Simulation summary

Within mBEEF, AlLaSeS (#6) (remark: doubtful: the cell and its end members may not have kept one structure) is found to have an energy of mixing from LaAlSe2 and LaAlS2 in the Pmn21 structure of 9.203 meV/atom.